Calculated properties

| compound | space group | system | functional | mean tensile surface stress averaged over in-plane directions [N/m] |
|---|---|---|---|---|
| tetragonal La3Ni4P4O2 | I4/mmm, no. 139 | (001) surface plane, terminated by half a plane of P over 2 Ni and, on the other side, terminated by half a plane of P over La | r2SCAN | 0.3 |